Ba$_{2}$Sr$_{3}$In$_{2}$ in #12 by r²SCAN => net magnetic moment μ 0.01 Bohr magnetons per atom
α-neodymium metaborate by r²SCAN (remark: 4f levels left out) => computed minimum direct band gap 6.29 eV
GaSnTaO6 in P-31c by r²SCAN => principal EFG component V$_{zz}$ at the Ta site 10.7 ×10²¹ V/m², EFG asymmetry (Ta) 0.00, Ta quadrupolar coupling constant C$_{Q}$ (absolute value) 821 MHz, maximum tantalum nuclear quadrupole resonance (NQR) frequency 176 MHz, principal EFG component V$_{zz}$ at the O site 7.59 ×10²¹ V/m², EFG asymmetry (O) 0.75
LaCeY$_{2}$N$_{4}$ in #10 by r²SCAN => mean Bader charge on lanthanum atoms 1.74 e, mean Bader charge on cerium atoms 1.83 e, mean Bader charge on yttrium atoms 1.96 e, mean Bader charge on nitrogen atoms -1.87 e
cesium hexafluoroosmate(IV) in #164 by r²SCAN => distance to the convex hull 0.0 meV atom⁻¹, cohesive energy 4.18 eV per atom, theoretical density 5.60 g/cm3, SOC-corrected formation energy -2.551 eV per atom
Mn$_{3}$O$_{2}$F$_{4}$ in #12 by r2SCAN+U => splitting between the top valence band and the next same-spin band 0.22 eV
YIr$_{2}$Sn$_{2}$ in #129 by r²SCAN => Fermi-level density of states 0.51 per eV per atom
HgPb$_{2}$Sn$_{3}$Te$_{6}$ in #12 by LDA => density of states N(E) averaged over approximately E$_{F}$ ± 0.4 eV 0.314 states/eV per atom
CoAs in Pnma by r²SCAN => 3d-projected electron count per Co site in the occupied bands 8.0, band center ε_3d − E$_{F}$ of occupied Co states -2.17 eV, 4s-projected electron count per As site in the occupied bands 1.7, band center ε_4s − E$_{F}$ of occupied As states -12.16 eV, 4p-projected electron count per As site in the occupied bands 3.6, band center ε_4p − E$_{F}$ of occupied As states -4.80 eV
WMoNi$_{4}$ in #47 by r²SCAN => wavelength of the dip in reflectivity 610 nm, reflectivity at the dip 58 %
UH2Te in Pmmn, No. 59 by r2SCAN shifted to the HSE06 gap => n (E ∥ a, λ = 589 nm) 3.71, refractive index along the b axis at 589 nm 3.51, refractive index for 589 nm light polarised parallel to the c-axis 3.86
BiRuTe in #14 by r2SCAN+rVV10 => ε(0) 36.7
SrCu$_{2}$In$_{3}$ in #63 by r²SCAN => Fermi-level density of states 0.21 per eV per atom
SnF4 in I4/mmm, Ga on Sn's site by r2SCAN+rVV10 with HSE06 band edges (remark: further charges may be stable) => emission FWHM at 300 K for electron capture in charge state 0 0.78 eV
CuHfF6 in C2/m by r²SCAN => theoretical density 4.72 g/cm3
Zr$_{2}$Pt$_{3}$Si$_{4}$ in #64 by r²SCAN => CIELAB lightness 76, a* coordinate in CIELAB color space 0.00, b* 3, C* (CIELAB color) 3
Sr$_{3}$GeAs$_{4}$ in #62 by r2SCAN+rVV10 shifted to the HSE06 gap => zero-frequency electronic refractive index 3.50, ε$_{∞}$ 12.3, optical constant n at 589 nm 4.02, static electronic birefringence 0.653, birefringence at 589 nm 0.550, direct optical absorption onset E$_{onset}$ at 1 μm⁻¹ 1.23 eV
chromium(III) sulphate in #148 by r2SCAN+U and HSE06 => maximum polar LO phonon wavenumber 1297 1/cm
Li2CrF6 in P21/c by r2SCAN+U => ΔE$_{f}$ -2.95 eV per atom
La2FeZnO6 in R-3 by HSE (remark: doubtful) => computed energy band gap 2.71 eV
NiPt2Ag in R-3m by r²SCAN => mean Bader charge on nickel atoms 0.48 e, mean Bader charge on platinum atoms -0.32 e, mean Bader charge on silver atoms 0.16 e
BaRuIrO$_{6}$ in #149 by r²SCAN => elastic shear modulus 35.7 GPa, modulus of elasticity in tension 95.4 GPa, Poisson's ratio σ 0.34, theoretical density 6.46 g/cm3, bulk modulus B 85.5 GPa, elastic anisotropy (universal index) 1.4
Ba$_{6}$Mg$_{15}$In$_{8}$ in #225 by r²SCAN => In quadrupolar coupling constant C$_{Q}$ (absolute value) 35.3 MHz, maximum indium nuclear quadrupole resonance (NQR) frequency 5.88 MHz
C$_{12}$H$_{12}$Br$_{4}$CuN$_{2}$ in #2 by r2SCAN+rVV10 => 2p-projected electron count per N site in the occupied bands 3.4, nitrogen 2p band centre (filled states only, valence band top at zero) -5.74 eV, 1s-projected electron count per H site in the occupied bands 0.7, hydrogen 1s band centre (filled states only, valence band top at zero) -6.01 eV, 3d-projected electron count per Cu site in the occupied bands 9.4, copper 3d band centre (filled states only, valence band top at zero) -2.52 eV
Y2Os2Ge2B in C2/m by r²SCAN => Fermi-level density of states 0.35 per eV per atom
Sr$_{2}$ZnSi$_{3}$ in #8 by LDA => density of states N(E) averaged over approximately E$_{F}$ ± 0.2 eV 0.260 states/eV per atom
NbPtGa in #216 by PET-OMat-S (machine-learned potential) => polycrystalline longitudinal sound velocity 4.688 km/s, isotropic aggregate V$_{S}$ 2.334 km/s, elastic-constant Debye temperature T$_{D}$ 293.7 K
Ra$_{3}$In$_{2}$MoO$_{9}$ in #164 by r2SCAN shifted to the HSE06 gap => zero-frequency electronic refractive index 2.18, ε$_{∞}$ 4.73, optical constant n at 589 nm 2.26, static electronic birefringence 0.006, birefringence at 589 nm 0.006, ν$_{d}$ 18
Rb$_{2}$MnF$_{5}$ in #123 by GW (G0W0@r2SCAN) => computed energy band gap 5.57 eV
AgZn$_{2}$BO$_{4}$ in #121 by r²SCAN => volume per atom 10.4 Å³ per atom
CuMnSiO$_{4}$ in #22 by r2SCAN+U => elastic shear modulus 58 GPa, modulus of elasticity in tension 151 GPa
TiCu3Zn9 in C2/m by r²SCAN => normalized volume derivative of the magnetic moment, (V/M)(dM/dV) 7.33, bulk modulus B 111 GPa